Computed values

| Compound | Space group | Functional | Result |
|---|---|---|---|
| Ba2InTaO6 | Fm-3m | PET-OMat-S (machine-learned potential) | volume of the conventional unit cell (40 atoms) 591.8 Å³ |
| hexagonal SrSc2Pt3 | P6/mmm | r²SCAN | volume of the conventional unit cell (Z = 1) 125.8 Å³ |